DFT results

orthorhombic Rb₂CdGaSb₂ [Ibam]
functional: r²SCAN+rVV10
Cd 4d PDOS at EF (states/eV/Cd atom): 0.002
Ga 4s PDOS at EF (states/eV/Ga atom): 0.20
Ga 4p PDOS at EF (states/eV/Ga atom): 0.050
Sb 5s PDOS at EF (states/eV/Sb atom): 0.005
Sb 5p PDOS at EF (states/eV/Sb atom): 0.12

trigonal AuInTe [P3m1]
functional: r²SCAN+rVV10
Au 5d PDOS at EF (states/eV/Au atom): 0.098
In 5s PDOS at EF (states/eV/In atom): 0.13
In 5p PDOS at EF (states/eV/In atom): 0.18
Te 5s PDOS at EF (states/eV/Te atom): 0.021
Te 5p PDOS at EF (states/eV/Te atom): 0.54

CoNiAs2 [P-3m1]
functional: DFT-r2SCAN
Co 3d PDOS at EF (states/eV/Co atom): 0.88
Ni 3d PDOS at EF (states/eV/Ni atom): 0.57
As 4s PDOS at EF (states/eV/As atom): 0.049
As 4p PDOS at EF (states/eV/As atom): 0.34

LaYPtZn [Amm2]
functional: DFT-r2SCAN
La 5d PDOS at EF (states/eV/La atom): 1.31
La 4f PDOS at EF (states/eV/La atom): 0.14
Y 4d PDOS at EF (states/eV/Y atom): 0.98
Pt 5d PDOS at EF (states/eV/Pt atom): 0.14
Zn 3d PDOS at EF (states/eV/Zn atom): 0.013

tetragonal PaU₄O₁₀ [I4/m]
functional: r²SCAN+U
Pa 6d PDOS at EF (states/eV/Pa atom): 0.009
Pa 5f PDOS at EF (states/eV/Pa atom): 0.30
U 6d PDOS at EF (states/eV/U atom): 0.027
U 5f PDOS at EF (states/eV/U atom): 0.87
O 2p PDOS at EF (states/eV/O atom): 0.016

Pd4Au3 [C2/m]
functional: DFT-r2SCAN
Pd 4d PDOS at EF (states/eV/Pd atom): 1.05
Au 5d PDOS at EF (states/eV/Au atom): 0.18

orthorhombic Co₂Ni₅Rh [Pbam]
functional: DFT-r2SCAN
Co 3d PDOS at EF (states/eV/Co atom): 0.90
Ni 3d PDOS at EF (states/eV/Ni atom): 0.66
Rh 4d PDOS at EF (states/eV/Rh atom): 0.43

monoclinic Rh₂SnSi [P2₁/c]
functional: DFT-r2SCAN
Rh 4d PDOS at EF (states/eV/Rh atom): 0.39
Sn 5s PDOS at EF (states/eV/Sn atom): 0.048
Sn 5p PDOS at EF (states/eV/Sn atom): 0.33
Si 3p PDOS at EF (states/eV/Si atom): 0.28

monoclinic Zr₃PtGa₃ [C2/m]
functional: DFT-r2SCAN
Zr 4d PDOS at EF (states/eV/Zr atom): 0.79
Pt 5d PDOS at EF (states/eV/Pt atom): 0.23
Ga 4s PDOS at EF (states/eV/Ga atom): 0.012
Ga 4p PDOS at EF (states/eV/Ga atom): 0.18

hexagonal Ca₃ZnIn₃Ge₂ [P-62m]
functional: DFT-r2SCAN
Ca 3d PDOS at EF (states/eV/Ca atom): 0.25
Zn 3d PDOS at EF (states/eV/Zn atom): 0.017
In 5s PDOS at EF (states/eV/In atom): 0.10
In 5p PDOS at EF (states/eV/In atom): 0.31
Ge 4s PDOS at EF (states/eV/Ge atom): 0.057
Ge 4p PDOS at EF (states/eV/Ge atom): 0.27

EuPdTeO6 [P312]
functional: DFT-r2SCAN
Eu 5d PDOS at EF (states/eV/Eu atom): 0.042
Eu 4f PDOS at EF (states/eV/Eu atom): 2.31
Pd 4d PDOS at EF (states/eV/Pd atom): 0.65
Te 5s PDOS at EF (states/eV/Te atom): 0.003
Te 5p PDOS at EF (states/eV/Te atom): 0.018
O 2p PDOS at EF (states/eV/O atom): 0.14

tetragonal Zn₁₁In [I4₁/amd]
functional: DFT-r2SCAN
Zn 3d PDOS at EF (states/eV/Zn atom): 0.005
In 5s PDOS at EF (states/eV/In atom): 0.099
In 5p PDOS at EF (states/eV/In atom): 0.23